Calculated properties

ordered Rb0.5Na0.5PbAs (P3m1, No. 156) was studied in r2SCAN+rVV10, where its constant-volume heat capacity at 50 K equals 39.3 J/(mol K), its constant-volume heat capacity at 100 K equals 60.3 J/(mol K), its constant-volume heat capacity at 200 K equals 70.5 J/(mol K), its constant-volume heat capacity at 298 K equals 72.9 J/(mol K), its constant-volume heat capacity at 600 K equals 74.4 J/(mol K) and its constant-volume heat capacity at 1000 K equals 74.7 J/(mol K).
Ag3(CO3)2 (P-1) was studied in r2SCAN+rVV10, where its constant-volume heat capacity at 50 K equals 60 J/(mol K), its constant-volume heat capacity at 100 K equals 112 J/(mol K), its constant-volume heat capacity at 200 K equals 160 J/(mol K), its constant-volume heat capacity at 298 K equals 187 J/(mol K), its constant-volume heat capacity at 600 K equals 234 J/(mol K) and its constant-volume heat capacity at 1000 K equals 256 J/(mol K).
Measurements on Al2CuO4 (Fd-3m) find a heat capacity of 127.09 J/(mol K) (298 K). Al2CuO4 (I41/amd, No. 141) was studied in DFT (r2SCAN), where its constant-volume heat capacity at 50 K equals 10.5 J/(mol K), its constant-volume heat capacity at 100 K equals 32.9 J/(mol K), its constant-volume heat capacity at 200 K equals 86.1 J/(mol K), its constant-volume heat capacity at 298 K equals 120.4 J/(mol K), its constant-volume heat capacity at 600 K equals 157.5 J/(mol K) and its constant-volume heat capacity at 1000 K equals 168.0 J/(mol K).
Sc3YO6 (Ia-3, No. 206) was studied in DFT (r2SCAN), where its constant-volume heat capacity at 50 K equals 15 J/(mol K), its constant-volume heat capacity at 100 K equals 63 J/(mol K), its constant-volume heat capacity at 200 K equals 149 J/(mol K), its constant-volume heat capacity at 298 K equals 192 J/(mol K), its constant-volume heat capacity at 600 K equals 233 J/(mol K) and its constant-volume heat capacity at 1000 K equals 243 J/(mol K).
BiAuO3 (Pnma) was studied in r2SCAN+rVV10, where its constant-volume heat capacity at 50 K equals 27.0 J/(mol K), its constant-volume heat capacity at 100 K equals 51.0 J/(mol K), its constant-volume heat capacity at 200 K equals 83.5 J/(mol K), its constant-volume heat capacity at 298 K equals 101.0 J/(mol K), its constant-volume heat capacity at 600 K equals 117.5 J/(mol K) and its constant-volume heat capacity at 1000 K equals 122.0 J/(mol K).
Within DFT (r2SCAN), Sc2SeO6 (P321, No. 150) is found to have a constant-volume heat capacity at 50 K of 13.5 J/(mol K), a constant-volume heat capacity at 100 K of 50.4 J/(mol K), a constant-volume heat capacity at 200 K of 118.8 J/(mol K), a constant-volume heat capacity at 298 K of 160.2 J/(mol K), a constant-volume heat capacity at 600 K of 204.3 J/(mol K) and a constant-volume heat capacity at 1000 K of 216.9 J/(mol K).
Within DFT (r2SCAN), ordered Sc0.5Al0.5N (Pmc21, No. 26) is found to have a constant-volume heat capacity at 50 K of 2.2 J/(mol K), a constant-volume heat capacity at 100 K of 9.2 J/(mol K), a constant-volume heat capacity at 200 K of 24.0 J/(mol K), a constant-volume heat capacity at 298 K of 33.8 J/(mol K), a constant-volume heat capacity at 600 K of 44.8 J/(mol K) and a constant-volume heat capacity at 1000 K of 48.0 J/(mol K).
Within DFT (r2SCAN), Mo2K3O7Br (P63/mmc, No. 194) is found to have a constant-volume heat capacity at 50 K of 109 J/(mol K), a constant-volume heat capacity at 100 K of 177 J/(mol K), a constant-volume heat capacity at 200 K of 235 J/(mol K), a constant-volume heat capacity at 298 K of 263 J/(mol K), a constant-volume heat capacity at 600 K of 302 J/(mol K) and a constant-volume heat capacity at 1000 K of 315 J/(mol K).
CuOHF (P21/c, No. 14) was studied in r2SCAN+rVV10, where its constant-volume heat capacity at 50 K equals 10.4 J/(mol K), its constant-volume heat capacity at 100 K equals 28.4 J/(mol K), its constant-volume heat capacity at 200 K equals 52.0 J/(mol K), its constant-volume heat capacity at 298 K equals 64.8 J/(mol K), its constant-volume heat capacity at 600 K equals 81.6 J/(mol K) and its constant-volume heat capacity at 1000 K equals 89.2 J/(mol K).
Within DFT (r2SCAN), Sc2MnS4 (C2/m, No. 12) is found to have a constant-volume heat capacity at 50 K of 28.7 J/(mol K), a constant-volume heat capacity at 100 K of 86.1 J/(mol K), a constant-volume heat capacity at 200 K of 141.4 J/(mol K), a constant-volume heat capacity at 298 K of 158.2 J/(mol K), a constant-volume heat capacity at 600 K of 170.1 J/(mol K) and a constant-volume heat capacity at 1000 K of 172.9 J/(mol K).
Within DFT (r2SCAN), RhCaSr2O6 (P21/c, No. 14) is found to have a constant-volume heat capacity at 50 K of 39 J/(mol K), a constant-volume heat capacity at 100 K of 95 J/(mol K), a constant-volume heat capacity at 200 K of 168 J/(mol K), a constant-volume heat capacity at 298 K of 203 J/(mol K), a constant-volume heat capacity at 600 K of 235 J/(mol K) and a constant-volume heat capacity at 1000 K of 244 J/(mol K).
LiSr2CN2Br3 (Fd-3m, No. 227) was studied in DFT (r2SCAN), where its constant-volume heat capacity at 50 K equals 79.2 J/(mol K), its constant-volume heat capacity at 100 K equals 135.0 J/(mol K), its constant-volume heat capacity at 200 K equals 174.6 J/(mol K), its constant-volume heat capacity at 298 K equals 189.9 J/(mol K), its constant-volume heat capacity at 600 K equals 207.0 J/(mol K) and its constant-volume heat capacity at 1000 K equals 216.0 J/(mol K).
Within DFT (r2SCAN), ZrInCuSe3 (Cmcm, No. 63) is found to have a constant-volume heat capacity at 50 K of 67.8 J/(mol K), a constant-volume heat capacity at 100 K of 113.4 J/(mol K), a constant-volume heat capacity at 200 K of 138.6 J/(mol K), a constant-volume heat capacity at 298 K of 144.6 J/(mol K), a constant-volume heat capacity at 600 K of 148.2 J/(mol K) and a constant-volume heat capacity at 1000 K of 149.4 J/(mol K).
When SrSiO3 (C2/c) is measured, the heat capacity is 88.5 J/(mol K) (298 K). Within DFT (r2SCAN), SrSiO3 (Pna21, No. 33) is found to have a constant-volume heat capacity at 50 K of 17.0 J/(mol K), a constant-volume heat capacity at 100 K of 40.5 J/(mol K), a constant-volume heat capacity at 200 K of 69.5 J/(mol K), a constant-volume heat capacity at 298 K of 87.0 J/(mol K), a constant-volume heat capacity at 600 K of 110.5 J/(mol K) and a constant-volume heat capacity at 1000 K of 119.0 J/(mol K).
Experiment gives Zn3P2O8 (phase not stated) a heat capacity of 234.1 J/(mol K) (298 K). Within DFT (r2SCAN), γ-Zn3P2O8 (P21/c, No. 14) is found to have a constant-volume heat capacity at 50 K of 43 J/(mol K), a constant-volume heat capacity at 100 K of 101 J/(mol K), a constant-volume heat capacity at 200 K of 176 J/(mol K), a constant-volume heat capacity at 298 K of 221 J/(mol K), a constant-volume heat capacity at 600 K of 285 J/(mol K) and a constant-volume heat capacity at 1000 K of 308 J/(mol K).
AlMg2AgSe4 (I-42m, No. 121) was studied in r2SCAN+rVV10, where its constant-volume heat capacity at 50 K equals 66.4 J/(mol K), its constant-volume heat capacity at 100 K equals 119.2 J/(mol K), its constant-volume heat capacity at 200 K equals 168.0 J/(mol K), its constant-volume heat capacity at 298 K equals 183.2 J/(mol K), its constant-volume heat capacity at 600 K equals 195.2 J/(mol K) and its constant-volume heat capacity at 1000 K equals 197.6 J/(mol K).